DFT results

## TiPtGe (P-62m)
LDA results
remark: doubtful: it includes the strain energy of another functional's geometry
enthalpy of formation: -0.8 eV/atom

## h-YMnO3 (P6_3cm, No. 185)
r2SCAN results
enthalpy of formation: -3.0 eV/atom

## ZnSiPBi (Cc)
PBEsol+D3(BJ) results
enthalpy of formation: 0.0 eV/atom

## Bi3(TeO6)(BO3) (P63)
PBEsol results
enthalpy of formation: -1.5 eV/atom

## BaGeS2 (Pmc2_1, No. 26)
r2SCAN+rVV10 results
enthalpy of formation: -1.4 eV/atom

## Sr3Al2P4 (C2/c, No. 15)
r2SCAN+rVV10 results
enthalpy of formation: -1.2 eV/atom

## AsSe2 (C2/m)
r2SCAN+rVV10 results
enthalpy of formation: -0.1 eV/atom

## TaHf2S2Se4 (Cm, No. 8)
PET-OMat-S (machine-learned potential) results
remark: doubtful: it includes the strain energy of another functional's geometry
enthalpy of formation: -1.2 eV/atom

## SrFe12B6 (R-3m)
r2SCAN results
enthalpy of formation: -0.1 eV/atom

## LaCu2BiO2Se2 (P4mm)
PBEsol results
enthalpy of formation: -1.4 eV/atom

## YFeGa5 (P4/mmm)
r2SCAN results
enthalpy of formation: -0.4 eV/atom

## La3Si2O8Cl (C2/c, No. 15)
r2SCAN results
enthalpy of formation: -3.5 eV/atom

## ZrNb2AlC2 (P6_3/mmc, No. 194)
HSE06 results
remark: doubtful: it includes the strain energy of another functional's geometry
enthalpy of formation: -0.8 eV/atom

## AgV2F12 (P-1, No. 2)
r2SCAN+rVV10 results
enthalpy of formation: -2.6 eV/atom

## Hf2CoBi (P4/nmm, No. 129)
r2SCAN results
enthalpy of formation: -0.2 eV/atom

## NaAgPtF6 (P-31c, No. 163)
r2SCAN results
enthalpy of formation: -1.9 eV/atom

## ScRuGe (P-62m, No. 189)
PBEsol results
enthalpy of formation: -0.8 eV/atom

## B3AsP2 (P3m1)
r2SCAN+rVV10 results
enthalpy of formation: -0.3 eV/atom

## Li4NiPdGe2 (P-4m2, No. 115)
r2SCAN results
enthalpy of formation: -0.5 eV/atom

## InGa4AlSb6 (P3m1, No. 156)
r2SCAN results
enthalpy of formation: -0.2 eV/atom

## W3VS7Te (P3m1, No. 156), spins ferromagnetic
rev-vdW-DF2 results
enthalpy of formation: -0.9 eV/atom

## CeNiSi (I4_1md, No. 109)
r2SCAN results
enthalpy of formation: -0.7 eV/atom

## Y2S2Se (Immm, No. 71)
r2SCAN results
enthalpy of formation: -2.4 eV/atom

## MnCo2Pt5 (Cmmm)
SevenNet-0 (machine-learned potential) results
enthalpy of formation: -0.1 eV/atom